DFT results

half-Heusler SnNiTi (carriers: holes) was studied in HSE06 with spin-orbit coupling where it matters, at 300 K, where its hole density-of-states effective mass (HSE06) equals 3.86 m₀.